First-principles data

Hf2Pd (I4/mmm) | PET-OMAD-S (machine-learned potential) (remark: without LO-TO splitting) | highest-frequency Γ mode without LO–TO splitting 167 1/cm